Computed values

CrSn2F6 [P-1] / r²SCAN+U+rVV10 / electron effective mass m* (in-plane): 0.81 m_0 / m*_DOS (electrons): 1.2 m_0 / CB effective density of states at room temperature: 3.2e+19 cm^-3 / spacing of the two lowest conduction bands in the spin channel of the CBM: 0.34 eV / hole effective mass mp*: 27 m_0 / effective mass of holes within the layers: 20 m_0